With r2SCAN, we obtain for NaYIn4S8 [R3m, #160] a volume of 24.2 Å^3/atom.
Calculations on MgSn2WO6 [R3, #146] with r2SCAN (remark: doubtful) yield a minimum optical phonon frequency ω_min at the Γ point (imaginary modes negative) of 42.52 cm⁻¹.
With r2SCAN+U, we obtain for TiW3(PO4)6 [P1, #1] a bulk modulus of 52 GPa.
With r2SCAN+rVV10, we obtain for Pd5Pb7 [I4mm, #107] a calculated band gap of 0.00 eV.